Calculated properties

[Boltzmann equation in r²SCAN+U] Fe8CoZn3O16 (P-4m2): mode-averaged phonon linewidth normalized by frequency at room temperature in r2SCAN with a Hubbard U correction = 1.9 %